DFT results

Compound; Symmetry; Method; Result
Ti3FeIr2Ga2Al; Amm2; r2SCAN meta-GGA; "avg. Bader vol. (Ti) 9.8 Å3; avg. Bader vol. (Fe) 17.3 Å3; avg. Bader vol. (Ir) 23.8 Å3; avg. Bader vol. (Ga) 15.0 Å3; avg. Bader vol. (Al) 8.0 Å3"
C2H8AuBrN4S2; C2/c; r2SCAN+rVV10; "avg. Bader vol. (Au) 26.5 Å3; avg. Bader vol. (C) 6.3 Å3; avg. Bader vol. (N) 15.9 Å3; avg. Bader vol. (H) 3.3 Å3; avg. Bader vol. (S) 26.0 Å3; avg. Bader vol. (Br) 41.4 Å3"
DyAuGe; P63mc; r2SCAN meta-GGA; "avg. Bader vol. (Dy) 16.4 Å3; avg. Bader vol. (Au) 25.2 Å3; avg. Bader vol. (Ge) 20.5 Å3"
Ba3GaAs3; Pnma; r2SCAN+rVV10; "avg. Bader vol. (Ba) 29.8 Å3; avg. Bader vol. (Ga) 15.6 Å3; avg. Bader vol. (As) 40.7 Å3"
RbGaAl2I8; P-3; r2SCAN+rVV10; "avg. Bader vol. (Rb) 35.2 Å3; avg. Bader vol. (Ga) 24.1 Å3; avg. Bader vol. (Al) 6.8 Å3; avg. Bader vol. (I) 53.1 Å3"
SrAgCu2F8; I-4; r2SCAN+U; "avg. Bader vol. (Ag) 14.2 Å3; avg. Bader vol. (Sr) 15.9 Å3; avg. Bader vol. (Cu) 11.6 Å3; avg. Bader vol. (F) 13.5 Å3"
SmNiZn; P-62m; r2SCAN meta-GGA; "avg. Bader vol. (Sm) 18.7 Å3; avg. Bader vol. (Ni) 18.5 Å3; avg. Bader vol. (Zn) 17.5 Å3"
Lu2O2Se; P-3m1; r2SCAN meta-GGA; "avg. Bader vol. (Lu) 12.6 Å3; avg. Bader vol. (O) 13.8 Å3; avg. Bader vol. (Se) 28.2 Å3"
CeCrS3; Pnma; r2SCAN meta-GGA; "avg. Bader vol. (Ce) 19.0 Å3; avg. Bader vol. (Cr) 9.8 Å3; avg. Bader vol. (S) 22.8 Å3"
Nb4CoNi; I422; r2SCAN meta-GGA; "avg. Bader vol. (Nb) 16.0 Å3; avg. Bader vol. (Co) 14.4 Å3; avg. Bader vol. (Ni) 14.3 Å3"
1T-vanadium disulfide; -; r2SCAN+rVV10; "avg. Bader vol. (V) 8.6 Å3; avg. Bader vol. (S) 22.1 Å3"
MoP2O7; Pa-3; r2SCAN+U; "avg. Bader vol. (Mo) 10.5 Å3; avg. Bader vol. (P) 2.7 Å3; avg. Bader vol. (O) 17.0 Å3"
Tm5Sb3; P63/mcm; r2SCAN+rVV10; "avg. Bader vol. (Tm) 19.5 Å3; avg. Bader vol. (Sb) 35.9 Å3"
Mo4Cr2Al3C3; C2/c; r2SCAN meta-GGA; "avg. Bader vol. (Mo) 15.6 Å3; avg. Bader vol. (Cr) 11.2 Å3; avg. Bader vol. (Al) 13.4 Å3; avg. Bader vol. (C) 9.3 Å3"
Cs2TeI4Cl2; I4/mmm; r2SCAN+rVV10; "avg. Bader vol. (Cs) 39.7 Å3; avg. Bader vol. (Te) 20.8 Å3; avg. Bader vol. (I) 48.2 Å3; avg. Bader vol. (Cl) 35.1 Å3"
C4H4CuN4O6; Pmna; r2SCAN+rVV10; "avg. Bader vol. (Cu) 10.4 Å3; avg. Bader vol. (C) 9.1 Å3; avg. Bader vol. (O) 15.1 Å3; avg. Bader vol. (N) 8.8 Å3; avg. Bader vol. (H) 5.4 Å3"
C20H12N2O8; P-1; r2SCAN+rVV10; "avg. Bader vol. (C) 9.2 Å3; avg. Bader vol. (H) 4.1 Å3; avg. Bader vol. (O) 17.9 Å3; avg. Bader vol. (N) 13.4 Å3"
indium gallium zinc oxide (ZnInGaO4); Cmcm; r2SCAN meta-GGA; "avg. Bader vol. (Zn) 10.6 Å3; avg. Bader vol. (In) 11.4 Å3; avg. Bader vol. (Ga) 8.7 Å3; avg. Bader vol. (O) 13.1 Å3"
Fr2ZrTe3; Cmcm; r2SCAN+rVV10; "avg. Bader vol. (Fr) 47.0 Å3; avg. Bader vol. (Zr) 16.7 Å3; avg. Bader vol. (Te) 54.5 Å3"
PrMn6Sn6; Immm; r2SCAN meta-GGA; "avg. Bader vol. (Pr) 21.1 Å3; avg. Bader vol. (Mn) 14.7 Å3; avg. Bader vol. (Sn) 25.2 Å3"
NpBe13; Fm-3c; r2SCAN meta-GGA; "avg. Bader vol. (Np) 20.4 Å3; avg. Bader vol. (Be) 8.8 Å3"
Zr2RuIr3Si4; P-4m2; r2SCAN meta-GGA; "avg. Bader vol. (Zr) 14.2 Å3; avg. Bader vol. (Ru) 18.4 Å3; avg. Bader vol. (Ir) 24.5 Å3; avg. Bader vol. (Si) 9.2 Å3"
SrAu3Ga; P63/mmc; r2SCAN meta-GGA; "avg. Bader vol. (Sr) 18.2 Å3; avg. Bader vol. (Au) 26.2 Å3; avg. Bader vol. (Ga) 13.2 Å3"
LiSr2CuP2; P-6m2; r2SCAN meta-GGA; "avg. Bader vol. (Li) 3.6 Å3; avg. Bader vol. (Sr) 19.1 Å3; avg. Bader vol. (Cu) 17.4 Å3; avg. Bader vol. (P) 34.4 Å3"
Fe5Rh6Zn; Immm; r2SCAN meta-GGA; "avg. Bader vol. (Fe) 10.2 Å3; avg. Bader vol. (Rh) 16.5 Å3; avg. Bader vol. (Zn) 10.7 Å3"
Fe3B7O14; Cc; r2SCAN+U; "avg. Bader vol. (Fe) 10.8 Å3; avg. Bader vol. (B) 1.2 Å3; avg. Bader vol. (O) 12.7 Å3"
manganese pyroantimonate (Mn2Sb2O7); P3121; r2SCAN+U; "avg. Bader vol. (Mn) 11.2 Å3; avg. Bader vol. (Sb) 8.8 Å3; avg. Bader vol. (O) 13.1 Å3"
ordered Ba0.5Ca1.5Mg; P4/mmm; r2SCAN meta-GGA; "avg. Bader vol. (Ba) 46.8 Å3; avg. Bader vol. (Ca) 27.6 Å3; avg. Bader vol. (Mg) 51.2 Å3"
Sb(HF2)F4; C2/m; r2SCAN+rVV10; "avg. Bader vol. (Sb) 8.3 Å3; avg. Bader vol. (H) 0.9 Å3; avg. Bader vol. (F) 15.4 Å3"
(H3O)2C2O2N8; C2/m; r2SCAN+rVV10; "avg. Bader vol. (C) 6.5 Å3; avg. Bader vol. (H) 1.3 Å3; avg. Bader vol. (O) 14.7 Å3; avg. Bader vol. (N) 11.3 Å3"
CaLa2O2; I4/mmm; r2SCAN+rVV10; "avg. Bader vol. (Ca) 61.2 Å3; avg. Bader vol. (La) 29.4 Å3; avg. Bader vol. (O) 15.1 Å3"
Ca2PdCu4Ge3; P-4m2; r2SCAN meta-GGA; "avg. Bader vol. (Ca) 13.5 Å3; avg. Bader vol. (Pd) 20.4 Å3; avg. Bader vol. (Cu) 15.5 Å3; avg. Bader vol. (Ge) 20.7 Å3"